PBEsol predicts that TaNi3Ga2 in No. 123 has a unit-cell volume (6 atoms) of 74.99 Å³ and a volume per atom of 12.50 Å³.
PBEsol gives 4H-ZnS in No. 186 a cell volume (8 atoms) of 153.6 Å³.
PBEsol gives Mg6YSc3Co4 in Cm a conventional cell volume of 540.5 Å³, a number of formula units Z of 2 and a volume per atom of 19.30 Å³.
r2SCAN predicts that Ag2Te2Se in No. 12 has a volume of the unit cell of 263.7 Å³, a number of atoms in the cell of 10 and a volume per atom of 26.37 Å³.
SOGGA gives ZnRuGa in No. 47 a volume of the conventional unit cell of 49.00 Å³ and a number of formula units Z of 1.
r2SCAN predicts that antiperovskite Co3InN has a unit cell volume of 55.80 Å³ and a number of atoms in the cell of 5.
TM predicts that Na2AgAuSe2 in P-6m2 has a unit cell volume of 129.5 Å³ and a number of formula units Z of 1.
SevenNet-0 (machine-learned potential) predicts that CuZn2CdO4 in Pm has a volume of the unit cell of 106.4 Å³, a number of atoms in the cell of 8 and a volume per atom of 13.29 Å³.
r2SCAN+rVV10 gives YPdPb in F-43m a unit-cell volume of 295.8 Å³ and a number of atoms in the cell of 12.
PBEsol predicts that Ag5Zn2Ga4 in No. 12 has a unit cell volume of 361.1 Å³, a number of formula units Z of 2 and a volume per atom of 16.41 Å³.
r2SCAN predicts that V2MoO8 in C2/m has a unit cell volume (Z = 2) of 274.6 Å³.
rVV10 predicts that ZnHg2S3 in P1 has a volume of the unit cell of 276.3 Å³, a number of formula units Z of 2 and a volume per atom of 23.03 Å³.